We ran r²SCAN+U on double perovskite NiMnSc2O6 (calculated at 300 K) and found that its lattice thermal conductivity along the a axis within a single 100 nm grain is 3.9 W/(m K), its single-grain lattice thermal conductivity κl (b axis, 100 nm grain) is 4.0 W/(m K) and its c-axis κph within one 100 nm crystallite is 3.5 W/(m K).
We ran HSE06 on YPt2Ge2 [P4/nmm] (remark: doubtful: it includes the strain energy of another functional's geometry) and found that its formation enthalpy is -1.0 eV per atom.
When NaLaSiO4 [Pnma] is calculated with r2SCAN, the E above hull is 7 meV per atom, the cohesive energy Ec is 6.17 eV per atom and the density is 4.52 g/cm^3.
When ordered Mg0.25Zn0.75O [P-43m, #215] is calculated with rigid-ion Morse (force field), the V/N is 12 Å^3/atom.
We ran HSE06 on a neutral Al vacancy (V_Al) in MgPt2Al [I4/mmm, #139] (32-atom supercell, elemental reference states) (remark: doubtful: it includes the strain energy of another functional's geometry) and found that its formation enthalpy is 2.0 eV.
When SrCu2In5 [Immm] is calculated with r2SCAN, the unscreened Drude ħω_p is 4.99 eV, the minimum unscreened plasma energy over polarizations is 4.33 eV, the first (lowest) plasmon energy is 11.42 eV, the plasmonic quality factor −ε1/ε2 at 633 nm is 0.64, the total solar absorptance of an opaque surface is 30 % and the T_lum (film thickness 10 nm) is 16 %.
When ZrNbN2 [Pbcm, #57] is calculated with r2SCAN, the EFG tensor eigenvalue Vzz for Zr is 1.21 ×10²¹ V/m², the Zr-site field-gradient asymmetry parameter is 0.10, the magnitude of the Zr quadrupole coupling constant is 5.14 MHz, the highest ν_NQR(Zr) is 1.54 MHz, the EFG tensor eigenvalue Vzz for Nb is 1.67 ×10²¹ V/m² and the Nb-site field-gradient asymmetry parameter is 0.49.
We ran r²SCANh on Zn8Ge6IrNbO24 [P-1] and found that its bandgap calculated with spin–orbit coupling (SOC) is 1.52 eV, its density is 7.11 g/cm^3 and its formation energy with respect to competing phases is 125 meV per atom.
We ran r2SCAN on LiPt2 [Fd-3m] and found that its K0 is 150 GPa.
We ran r2SCAN on NbRhPdAu [I-4m2] and found that its plasma energy is 4.58 eV, its Fermi-surface rms average of vF is 5.47 ×10⁵ m/s, its resistivity–mean free path product (ρλ) is 13.6 ×10⁻¹⁶ Ω m², its minimum plasma frequency is 4.32 eV, its ωp,max is 5.05 eV and its resistivity–mean free path product along the best axis is 10.8 ×10⁻¹⁶ Ω m².
When PtAuZn4 [C2/m, #12] is calculated with r2SCAN, the hyperbolic bandwidth is 0.00 eV and the average interband dielectric loss factor ε″ over the 800–2500 nm band is 29.
We ran r²SCAN with HSE06 band edges on F on O's site in AgBO2 [Cc] (site 4a at 0.26 0.14 0.73, in equilibrium with the phases into which the crystal would decompose) and found that its formation energy at the VBM for charge state +1 is 1.04 eV and its formation energy at the VBM for charge state -1 is 3.37 eV.
We ran r²SCAN+rVV10 on TeSe2 [R-3m, #166] and found that its electron effective mass is 0.10 m0.
When C11H6AgNO4 [P-1, #2] is calculated with r²SCAN+rVV10, the E above hull is 232 meV per atom, the cohesive energy Ec is 5.44 eV per atom and the density is 2.38 g/cm^3.
We ran MACE-MPA-0 (machine-learned potential) on BaZrPd2Sb2 [P-3m1, #164] (-1.5% isotropic strain within the (0001) plane) and found that its V/N is 25 Å^3/atom.
When Ba2FeTaO6 [P4/mmm, #123] is calculated with LDA (remark: not the ground state), the computed band gap Eg is 0.0 eV.
When the Nb2WO5I6 (401) surface [C2, #5] is calculated with r²SCAN+D4, the surface energy is 0.2 J/m2.
We ran r²SCAN+rVV10 on C12H12FeO6 [P2_1/c, #14] and found that its μ_Fe is 3.58 μ_B.
When P4/nmm ZrSiS(001) on F-43m AlP(100) is calculated with r²SCAN+rVV10 (remark: this method failed a lab check: work of separation), the work of separation W_sep is 0.43 J/m2.
When Mg2CrN3 [Cmc21] is calculated with r2SCAN, the mean combined spin moment of each Cr atom and the polarization it induces is 1 μ_B.
We ran r2SCAN on TaAs [I41md] (+4.5% shear strain between [001] and [110]) and found that its computed band gap Eg is 0.0 eV.
When MnZr(BO3)2 [R-3, #148] is calculated with r²SCAN+U, the energy separation to the next valence band of the same spin is 0.04 eV.
We ran r2SCAN on NaBa2IO6 [Fm-3m, #225] (calculated at 600 K) and found that its phonon frequency below which 50% of the heat is carried for a grain size of 100 nm is 68 1/cm and its phonon frequency below which 90% of the heat is carried for a grain size of 100 nm is 288 1/cm.
When B2PAs [Pmc2_1, #26] (+1.2% isotropic strain within the (001) plane) is calculated with PBEsol, the lowest optical phonon frequency at Γ (imaginary shown as negative) is 137.4 1/cm.